Q: What does DFT-r2SCAN give for LiHoP4O12 [C2/c] (at 600 K)?
A: The lattice thermal conductivity within one 100 nm grain (a) is 1.6 W/(m K), the lattice thermal conductivity within one 100 nm grain (b) is 1.6 W/(m K) and the lattice thermal conductivity within one 100 nm grain (c) is 1.3 W/(m K).

Task: estimate the DFT-r2SCAN result for CsH2AsO3S [Cm, monoclinic].
Answer: energy above hull 43 meV/atom, cohesive energy 3.73 eV/atom and density 3.34 g/cm³